First-principles data

C3H13Cl2N3OPt in P-1 | r2SCAN+rVV10 | average volume of nitrogen atoms by Bader partitioning: 12.6 Å^3 | average volume of hydrogen atoms by Bader partitioning: 4.8 Å^3 | average volume of platinum atoms by Bader partitioning: 19.6 Å^3 | average volume of carbon atoms by Bader partitioning: 8.2 Å^3 | average volume of oxygen atoms by Bader partitioning: 16.8 Å^3 | average volume of chlorine atoms by Bader partitioning: 29.5 Å^3
HoRuSi in Pnma, orthorhombic | r2SCAN | average volume of holmium atoms by Bader partitioning: 15.4 Å^3 | average volume of ruthenium atoms by Bader partitioning: 20.8 Å^3 | average volume of silicon atoms by Bader partitioning: 16.5 Å^3
TiV9W2Si4 in P-4m2 | r2SCAN | elastic shear modulus: 100 GPa | tensile modulus: 260 GPa
HfP2S6 in Fdd2, orthorhombic, S-site Se, site 16b at 0.01 0.23 0.17, in the growth that favours it most | r2SCAN+rVV10 with HSE06 band edges (remark: further charges may be stable) | energy of defect formation with the Fermi level at the gap centre: -0.01 eV
Rb3TlMn2Br8 in P-3m1, trigonal | r2SCAN+U+rVV10 shifted to the HSE06 gap | index of refraction at 589 nm for light polarized perpendicular to the c-axis: 1.78 | refractive index n in the crystallographic c direction at λ = 589 nm: 1.85
Ba2LaCu2TaO8 in P4/mmm, tetragonal | r2SCAN (remark: without LO-TO splitting) | top zone-centre optical mode: 689 cm^-1
Ba5Y8Ni4O21 in I4/m, tetragonal | r2SCAN+U | ratio of bulk modulus to shear modulus: 1.95 | v_l: 6.06 km/s | transverse acoustic velocity: 3.34 km/s | average sound velocity: 3.73 km/s | Debye characteristic temperature: 459 K | minimum lattice thermal conductivity κ_min: 1.2 W/(m·K)
alpha-tungsten diphosphide, -1.5% biaxial strain in the (100) plane | r2SCAN | lowest zone-centre optic mode frequency (negative when imaginary): 141.4 cm^-1
Li2CrNb2S6 in P-3m1, trigonal | r2SCAN+rVV10 | crystal density: 4.04 g/cm^3 | signed distance to the hull of all other phases (positive above): 20 meV atom⁻¹ | E_coh: 4.91 eV atom⁻¹ | DOS(E_F): 0.25 per eV per atom
Sc4Ni3Cu2 in C2/m | r2SCAN | imaginary dielectric function ε_2 (interband only) at 0.5 eV: 74 | imaginary dielectric function ε_2 (interband only) at 0.75 eV: 40 | imaginary dielectric function ε_2 (interband only) at 1 eV: 28 | imaginary dielectric function ε_2 (interband only) at 1.25 eV: 23 | imaginary dielectric function ε_2 (interband only) at 1.5 eV: 20 | imaginary dielectric function ε_2 (interband only) at 2 eV: 15
SrSc2O4 in Fd-3m | r2SCAN | average on-site force constant of Sr: 177 N/m | average on-site force constant of Sc: 226 N/m | average on-site force constant of O: 169 N/m
ordered Ta0.5Nb0.5O2 in I41md, tetragonal, (3 1 0)-oriented surface | r2SCAN (remark: may be polar) | surface energy: 1.23 J m⁻²